Fe3PtPdNi7 [Pmmm] | PBEsol (remark: another spin order may be lower) | total spin moment per formula unit 13.52 μB
AlAsO3 [R-3] | HSE06 | total spin moment per formula unit 0.00 μB